Simulation summary

La$_{3}$YS$_{4}$ [C2/m, No. 12] by r²SCAN (remark: metallic, and in good metals electrons carry most of the heat) -> K/G 2.04, longitudinal wave velocity 5.16 km/s, v$_{t}$ 2.81 km/s, average speed of sound 3.13 km/s, Θ$_{D}$ 322 K, κ$_{ph}$,min 0.71 W/mK
amorphous germanium-arsenic-sulfur (37 at.% Ge, 30 at.% As and 33 at.% S) by r2SCAN+rVV10 (remark: a learned potential made the glass; this method failed its lab check; its conductivities tend to be low) -> Allen–Feldman thermal conductivity κ$_{AF}$ at room temperature 0.230 W/mK, thermal diffusivity (300 K) 0.145 mm²/s
MgV$_{4}$O$_{10}$·4H$_{2}$O [P$\bar{1}$, No. 2], (1 0 1)-oriented surface, outermost layer OH, subsurface H, from the bulk band edges by HSE06 -> conduction band minimum below the vacuum level 3.6 eV
Nb4Mo [I4/m], (110) surface, 10.3 Å film by r²SCAN -> mean nearest-neighbour (NN) spacing 2.711 Å, film thickness measured between the outermost atomic centers 8.844 Å, shortest interatomic distance d$_{min}$ 2.585 Å
Cs2PCl7 [Fm-3m] by r2SCAN+rVV10 -> P–Cl nearest-neighbor distance 2.19 Å, Cl–Cl nearest-neighbor distance 3.02 Å, Cs–Cl nearest-neighbor distance 3.71 Å
PdAuAg$_{2}$Bi$_{6}$ [P2, No. 3] by r²SCAN (remark: doubtful) -> extinction coefficient at 589 nm 4.299
a-Hf$_{19.8}$Lu$_{12.3}$Al$_{4}$O$_{64}$ by r2SCAN+rVV10 (remark: a learned potential made the glass) -> Cahill-Watson-Pohl minimum thermal conductivity at room temperature 0.87 W/mK, Cahill minimum lattice thermal conductivity κ$_{min}$ at high temperature 0.96 W/mK, longitudinal elastic wave speed 4.67 km/s, transverse speed of sound 2.44 km/s
Sr$_{2}$MnGaO$_{5}$ [Ima2, No. 46], at T = 600 K by r2SCAN+U -> phonon thermal conductivity (κ$_{ph}$) 2.1 W/mK, lattice thermal conductivity κ$_{pure}$ of isotopically pure material 2.1 W/mK, phonon thermal conductivity κ$_{ph}$ in grains of size 100 nm 1.8 W/mK, lattice thermal diffusivity 0.72 mm²/s, ρc_v 2.92 MJ/(m³ K), heat-capacity-weighted anharmonic linewidth (% of frequency) 6.3